According to r2SCAN+rVV10, 2H-WS2 [P63/mmc] has a unit cell volume (Z = 2) of 108.4 Å³.

According to r²SCAN, Cs4CaCd3F12 [Im-3m] has a volume of the unit cell (Z = 2) of 722.0 Å³.

At the GGA-PBEsol level, ordered CaS0.2Te0.8 [I-4m2, No. 119] shows a cell volume (20 atoms) of 736.4 Å³.

According to r2SCAN+U+rVV10, HgCoCl4 [P-42c, No. 112] has a cell volume V (Z = 2) of 319.0 Å³.

At the r2SCAN+rVV10 level, Ta3Al3Bi4 [C2/m, No. 12] shows a unit-cell volume (Z = 16) of 3859 Å³.

At the MACE-MPA-0 (machine-learned potential) level, NiZnTe [F-43m, No. 216] shows a unit-cell volume (Z = 4) of 218.6 Å³.

According to r²SCAN, Ca3Au2Ge [Cmmm] has a unit cell volume (Z = 4) of 564.7 Å³.

At the PET-OMat-S (machine-learned potential) level, Y2Pd2Cu3 [C2/m, No. 12] shows a cell volume V of 249.0 Å³ and a number of formula units Z of 2.

At the rev-vdW-DF2 level, RbCu3SSe [P3m1, No. 156] shows a unit-cell volume (Z = 1) of 153.0 Å³.

According to r²SCAN, Mn2Pd9Cu [P4/mmm, No. 123] has a unit cell volume of 175.4 Å³, a number of atoms in the cell of 12 and a volume per atom of 14.62 Å³.

At the r²SCAN level, Sr2YN2 [Pmmn] shows a conventional cell volume (Z = 2) of 228.0 Å³ and a volume per atom of 22.80 Å³.

According to HSE, L21 YAg2In has a cell volume V (16 atoms) of 339.8 Å³ and a volume per atom of 21.24 Å³.